Simulation summary

Crystal & System & Method & Remark & Result \\
\hline
a-Sc$_{0.4}$O$_{0.6}$ & Mg$_{Sc}$ center & HSE06 hybrid DFT & this method missed its lab check; a learned potential made the glass; only 3 of 6 sites gave a value & σ[ε$_{vert}$(0→-1) − E$_{VBM}$] over sites 0.36 eV \\
a-Zr$_{0.1667}$Si$_{0.1667}$O$_{0.6667}$ & Ta$_{Zr}$ center & HSE06 hybrid DFT & this method missed its lab check; a learned potential made the glass & σ[ε$_{vert}$(+1→0) − E$_{VBM}$] over sites 0.13 eV; σ[ε$_{vert}$(0→+1) − E$_{VBM}$] over sites 0.20 eV; σ[ε$_{vert}$(-1→0) − E$_{VBM}$] over sites 0.43 eV \\